According to DFT-PBEsol, MgCu2SiTe4 (I-42m) has a bulk elastic modulus of 54 GPa.
At the PET-MAD-S 1.6 (machine-learned potential) level, GaAlBAs3 (Imm2) shows a bulk elastic modulus of 82 GPa.
At the EAM (force field) level, Ta4Co3 (P6/mmm) shows a bulk elastic modulus of 154 GPa.
At the r2SCAN+rVV10 level, K3Cu3P2 (R-3m) shows a bulk elastic modulus of 33 GPa.
At the r2SCAN+U level, CuTiO3 (P-1) shows a bulk elastic modulus of 143 GPa.
At the DFT (r2SCAN) level, Ag4Al3 (P-1) shows a bulk elastic modulus of 104 GPa.
At the DFT-PBEsol level, eulytine (Bi4Si3O12) shows a bulk elastic modulus of 65 GPa.
At the SevenNet-l3i5 (machine-learned potential) level, La2Au2Al (P4/mbm) (remark: doubtful: it relaxed to a cell whose proportions differ from the given one's by over 8%) shows a bulk elastic modulus of 59 GPa.
At the r2SCAN+rVV10 level, PaF5 (I4/m) shows a bulk elastic modulus of 31 GPa.
At the DFT (r2SCAN) level, Mg4CuIn3 (P4/mmm) shows a bulk elastic modulus of 52 GPa.
According to DFT (r2SCAN), Li2TaIr4Al (P4/mmm) has a bulk elastic modulus of 221 GPa.
At the DFT-PBEsol level, Zr5Ru (Cmmm) shows a bulk elastic modulus of 112 GPa.